Crystal	Space group	Case	Method	Result
delta-aluminium oxide hydroxide	Pmn2<sub>1</sub>	evaluated at temperature T = 600 K	r2SCAN	phonon thermal conductivity 13 W m⁻¹ K⁻¹; monoisotopic lattice thermal conductivity 13 W m⁻¹ K⁻¹; κ<sub>L</sub> at 100 nm grain size 11 W m⁻¹ K⁻¹; phononic thermal diffusivity 2.8 mm²/s; volumetric heat capacity at constant volume 4.44 MJ/(m³ K); heat-capacity-weighted relative anharmonic linewidth (% of phonon frequency) 2.2
aluminum monophosphide (AlP)	P4<sub>2</sub>/mnm	evaluated at temperature T = 600 K	r2SCAN	phonon thermal conductivity 22 W m⁻¹ K⁻¹; monoisotopic lattice thermal conductivity 22 W m⁻¹ K⁻¹; κ<sub>L</sub> at 100 nm grain size 13 W m⁻¹ K⁻¹; phononic thermal diffusivity 12 mm²/s; volumetric heat capacity at constant volume 1.83 MJ/(m³ K); heat-capacity-weighted relative anharmonic linewidth (% of phonon frequency) 1.1
Co1 Ni1 O6 Te2	C2	evaluated at temperature T = 600 K	r²SCAN+U	phonon thermal conductivity 1.5 W m⁻¹ K⁻¹; monoisotopic lattice thermal conductivity 1.5 W m⁻¹ K⁻¹; κ<sub>L</sub> at 100 nm grain size 1.3 W m⁻¹ K⁻¹; phononic thermal diffusivity 0.55 mm²/s; volumetric heat capacity at constant volume 2.70 MJ/(m³ K); heat-capacity-weighted relative anharmonic linewidth (% of phonon frequency) 6.6
nickel platinum fluoride (NiPtF<sub>6</sub>)	R-3	evaluated at temperature T = 300 K	r²SCAN+U	lattice contribution to the thermal conductivity parallel to a 10 W m⁻¹ K⁻¹; lattice thermal conductivity along [010] 10 W m⁻¹ K⁻¹; lattice thermal conductivity along the c axis 14 W m⁻¹ K⁻¹
manganese(II) antimonate (MnSb<sub>2</sub>O<sub>6</sub>)	P-31m	evaluated at temperature T = 300 K	r²SCAN+U	phonon thermal conductivity 10 W m⁻¹ K⁻¹; monoisotopic lattice thermal conductivity 10 W m⁻¹ K⁻¹; κ<sub>L</sub> at 100 nm grain size 6.6 W m⁻¹ K⁻¹; phononic thermal diffusivity 4.2 mm²/s; volumetric heat capacity at constant volume 2.50 MJ/(m³ K); heat-capacity-weighted relative anharmonic linewidth (% of phonon frequency) 1.2
Ba2MgC6O6N6	R-3	at 600 K	r2SCAN	lattice contribution to the thermal conductivity parallel to a 2.2 W m⁻¹ K⁻¹; lattice thermal conductivity along [010] 2.2 W m⁻¹ K⁻¹; lattice thermal conductivity along the c axis 1.5 W m⁻¹ K⁻¹
indium gallium fluoride (InGaF<sub>6</sub>)	R-3	evaluated at temperature T = 300 K	r2SCAN	phonon thermal conductivity 6.6 W m⁻¹ K⁻¹; monoisotopic lattice thermal conductivity 6.6 W m⁻¹ K⁻¹; κ<sub>L</sub> at 100 nm grain size 4.7 W m⁻¹ K⁻¹; phononic thermal diffusivity 2.5 mm²/s; volumetric heat capacity at constant volume 2.65 MJ/(m³ K); heat-capacity-weighted relative anharmonic linewidth (% of phonon frequency) 2.8
calcium manganese titanium oxide (Ca<sub>2</sub>MnTiO<sub>6</sub>)	P2<sub>1</sub>/c	evaluated at temperature T = 600 K	r²SCAN+U	lattice contribution to the thermal conductivity parallel to a 3.9 W m⁻¹ K⁻¹; lattice thermal conductivity along [010] 3.8 W m⁻¹ K⁻¹; lattice thermal conductivity along the c axis 4.0 W m⁻¹ K⁻¹